First-principles data

Q: What does r²SCAN give for SrWN3 (C2/m)?
A: The largest phonon frequency in the Brillouin zone is 998 cm^-1, the highest LO phonon frequency at Γ is 995 cm^-1, the centroid of the phonon DOS is 377 cm^-1, the Θ_D from the first moment of the phonon DOS is 724 K, the maximum phonon gap width Δω_max is 111 cm^-1 and the energy of zero-point lattice vibrations is 70.1 meV/atom.

Task: estimate the r2SCAN+rVV10 with HSE06 band edges result for Cu on In's site in Cu2InAlTe4 (I-42m) (in the growth that favours it most) (remark: further charges may be stable).
Answer: defect formation energy at the valence band maximum (q = -1) 1.17 eV and defect formation energy at the valence band maximum (q = -2) 1.62 eV